Calculated properties

orthorhombic CrWO<sub>4</sub> (Cmmm, No. 65), temperature: 300, mass of: Cr, mass: 184.0 / Boltzmann equation in r2SCAN+U, with Cr's mass set to 184 / mean width of the phonons, as a share of their frequency, at 300 K by the Boltzmann equation in r2SCAN+U, with one element's mass changed: 0.95 % / share of the lattice thermal conductivity that is tunnelling between modes at 300 K by the Boltzmann equation in r2SCAN+U, with one element's mass changed: 0.46 % / share of the heat-carrying phonons' scattering that is by four-phonon collisions at 300 K by the Boltzmann equation in r2SCAN+U, with one element's mass changed: 3.2 % / free path beyond which half of the heat is carried at 300 K by the Boltzmann equation in r2SCAN+U, with one element's mass changed: 82.2 nm